Task: estimate the r2SCAN meta-GGA result for GaAl2 in Pnma.
Answer: shear modulus 22.7 GPa, Young's modulus 62.2 GPa, Poisson ratio 0.37, density 4.21 g/cm³, hydrostatic bulk modulus 79.6 GPa and universal anisotropy index 0.24